{"formula": "FeVO4", "sg": "I4_1md", "xc": "r²SCAN+U", "largest altermagnetic splitting [eV]": 0.62, "mean altermagnetic splitting [eV]": 0.107, "lead of the best altermagnetic order over the best other [meV per magnetic atom]": 8.5}